{"compound": "As1 Bi1 K5 Rb1", "space_group": "P-6m2, #187", "method": "SCAN+rVV10", "formation energy referenced to the P-6m2 phases of K6AsBi and Rb6AsBi [meV per atom]": 18.44}